Calculated properties

1. tetragonal TiV₂N in P4/nmm, no. 129: DFT-PBEsol unit cell volume (Z = 2) 91.17 Å³
2. RhPt8Pd2 in C2/m: DFT-PBEsol volume of the conventional unit cell (Z = 2) 325.2 Å³, volume per atom 14.78 Å³
3. triclinic C₁₃H₈Br₂ClN₃O₂ in P1̄, no. 2: r2SCAN+rVV10 cell volume 674.5 Å³, number of formula units Z 2
4. tetragonal ZrNbTe in P4/nmm, no. 129: r2SCAN+D4 unit cell volume (Z = 2) 142.0 Å³